Crystal  Functional  Remark  n-type barrier height [eV]  p-type barrier height [eV]
TaSi₂–CdSe(0001̄) interface  r2SCAN with HSE06 band edges  this method failed a lab check: a barrier's change between two contacts on one III–V crystal; this method failed a lab check: a barrier's change between two nitrides or other such compounds on Si or Ge  -0.113  1.53